First-principles data

compound; symmetry; functional; result
cubic CaCdSn; F-43m, #216; DFT-r2SCAN; unit cell volume (Z = 4) 352.9 Å³
PbAl2ZrO6; R32; DFT (LDA); "cell volume V (hexagonal axes) 303.6 Å³; number of atoms in the cell 30"